| formula | space group | method | remark | result |
|---|---|---|---|---|
| cubic Bi1 P3 Pu4 | Pm-3m, #221 | v2-sregTM | another spin order may be lower | total magnetic moment per formula unit 19.91 μB |
| cubic Mg24 Pb1 Te32 Zn7 | P-43m, #215 | HSEsol | - | total spin moment 0.00 μB/formula unit |
| orthorhombic Co2 Cu1 Y2 | Immm, #71 | PBEsol+SOC | - | net magnetic moment per formula unit 0.32 μB |
| infinite-layer LaNiO<sub>2</sub> | - | HSE06 | other calculations of this phase find no net moment | magnetic moment per formula unit 0.97 μB |
| hexagonal Cu3 V1 | P6<sub>3</sub>/mmc, #194 | WC | - | net moment 0.00 μB/formula unit |
| Ti2Cu4Pb | Cmcm | r2SCAN | - | net moment 0.00 μB per formula unit |
| triclinic Li5 Mn2 Ni3 O10 | P-1, #2 | r²SCAN+U | - | magnetic moment 1.0 μB per formula unit |
| cubic Hf3N4 | I-43d | r2SCAN | - | net moment 0.00 μB/formula unit |